Calculations on potassium plumbate (K$_{2}$PbO$_{3}$) (space group #36) with r²SCAN yield a cell volume (Z = 4) of 445.0 Å³ and a volume per atom of 18.54 Å³.

With r²SCAN, we obtain for Ba2ReCO3 (space group Immm) a cell volume (Z = 2) of 219.8 Å³.

With HSE, we obtain for Ba1 S1 Se3 Sr5 Te2 (space group #8) a cell volume (Z = 2) of 800.5 Å³ and a volume per atom of 33.35 Å³.

Calculations on Na2CaHfTe4 (space group P2/m) with GGA-PBEsol yield a cell volume of 236.9 Å³ and a number of formula units Z of 1.

Calculations on B4C (space group Cm) with MACE-MPA-0 (machine-learned potential) yield a cell volume (Z = 6) of 219.2 Å³.

With HSE, we obtain for Cu2 Mg1 S2 Si1 Te2 (space group #42) a cell volume of 737.3 Å³ and a number of atoms in the cell of 32.

Calculations on As3 B2 Ga1 (space group #119) with PET-OMAD-S (machine-learned potential) yield a cell volume (Z = 2) of 195.6 Å³ and a volume per atom of 16.30 Å³.

With OFR2, we obtain for Al2 Au1 Ni1 (space group #156) a cell volume of 58.37 Å³ and a number of formula units Z of 1.

With r²SCAN, we obtain for B2 Mg1 S4 (space group #87) a cell volume of 244.5 Å³, a number of atoms in the cell of 14 and a volume per atom of 17.47 Å³.

Calculations on Mg8 N6 Zn1 (space group #193) with r²SCAN yield a cell volume of 372.0 Å³ and a number of formula units Z of 2.

With DFT-LDA, we obtain for F6 H3 In2 Tl1 (space group #12) a cell volume (Z = 2) of 424.2 Å³ and a volume per atom of 17.68 Å³.

With SevenNet-0 (machine-learned potential), we obtain for Ba1 Ga2 Ir1 (space group #63) (remark: doubtful: it relaxed to a cell whose proportions differ from the given one's by over 8%) a cell volume (16 atoms) of 373.3 Å³.